DFT results

## NiSeO4 in Cmcm
r2SCAN+rVV10 results
remark: not the ground state
unit cell volume: 272.7 Å³
number of atoms in the cell: 24

## Cs4CrS4 in P42/nmc
r2SCAN+rVV10 results
unit cell volume: 638.8 Å³
number of atoms in the cell: 18
volume per atom: 35.49 Å³